Calculated properties

formula; space group; theory; remark; result
K6AlTe4Cl; P6_3mc, #186; r2SCAN+rVV10; -; unit cell volume (24 atoms) 847.9 Å³
NaCu2SbSe4; I-42m; hybrid DFT (HSE06); -; unit cell volume (16 atoms) 409.1 Å³
PbFCl-type yttrium oxychloride; -; DFT (r2SCAN); -; "unit cell volume (Z = 2) 101.5 Å³; volume per atom 16.92 Å³"
HgSiSb2; R3m, #160; PBE+D3(BJ); -; "unit cell volume (hexagonal axes) 359.1 Å³; number of atoms in the cell 12"
chalcopyrite silver aluminum sulfide; -; DFT (LDA); -; unit cell volume (16 atoms) 321.5 Å³
BaCuZn2; Cmcm, #63; DFT-PBEsol; -; "unit cell volume 351.2 Å³; number of formula units Z 4"
Tl3Nd3NpS8; R-3m, #166; r2SCAN+rVV10; -; unit cell volume (hexagonal axes, 45 atoms) 1310 Å³
Pt2PbSn; P-6m2; DFT (r2SCAN); -; "unit cell volume 85.00 Å³; number of atoms in the cell 4; volume per atom 21.25 Å³"
zinc gallium selenide; Fd-3m, #227; hybrid DFT (HSE06); -; "unit cell volume 1228 Å³; number of formula units Z 8"
LiBi2O3(IO3); R3, #146; r2SCAN+rVV10; -; "unit cell volume (hexagonal axes, Z = 3) 482.4 Å³; volume per atom 16.08 Å³"
Pb4SnSe2Te3; R3m; DFT (r2SCAN); -; "unit cell volume (hexagonal axes, 30 atoms) 963.8 Å³; volume per atom 32.13 Å³"
anti-Ruddlesden-Popper Na4OI2; -; DFT (r2SCAN); -; unit cell volume (14 atoms) 343.4 Å³
HfTi2Pt4Sb4; Aem2, #39; DFT-PBEsol; doubtful: it relaxed to a cell whose proportions differ from the given one's by over 8%; unit cell volume (Z = 4) 945.0 Å³
BiInSTe2; Cm, #8; SevenNet-l3i5+D3(BJ) (machine-learned potential); -; unit cell volume (10 atoms) 284.5 Å³
WCo4Cu; F-43m, #216; PET-OMat-S (machine-learned potential); -; "unit cell volume (24 atoms) 277.5 Å³; volume per atom 11.56 Å³"
Sc3CuZn3Si2; P-62m; DFT (r2SCAN); -; "unit cell volume 145.4 Å³; number of atoms in the cell 9; volume per atom 16.15 Å³"
CrHfNSe2; R-3m; r2SCAN+rVV10; -; unit cell volume (hexagonal axes, Z = 6) 526.8 Å³
CuOsO3; R-3c; r2SCAN+U; -; "unit cell volume (hexagonal axes) 310.5 Å³; number of formula units Z 6"
MgAl2Te4; P-42m, #111; PET-OMat-S (machine-learned potential); -; unit cell volume (Z = 1) 232.5 Å³
CaCdGe2N4; I-4; DFT (r2SCAN); -; unit cell volume (16 atoms) 213.0 Å³
InAlO3; Cm, #8; SevenNet-l3i5 (machine-learned potential); -; unit cell volume (20 atoms) 231.2 Å³
ScGa7; Fm-3m, #225; DFT (r2SCAN); -; "unit cell volume (32 atoms) 561.9 Å³; volume per atom 17.56 Å³"
Ti2InB2; P6_3/mmc, #194; r2SCAN+rVV10; -; "unit cell volume (10 atoms) 128.0 Å³; volume per atom 12.80 Å³"
Ba2SrMgS4; Cmmm, #65; DFT (r2SCAN); -; "unit cell volume 458.3 Å³; number of atoms in the cell 16"